Calculated properties

promethium(III) oxide [C2/m]; r2SCAN; wavenumber of the most intense infrared band: 233 cm^-1; IR intensity of the most intense mode: 761 km/mol; total integrated IR intensity: 4362 km/mol; largest ωLO among the polar modes: 601 cm^-1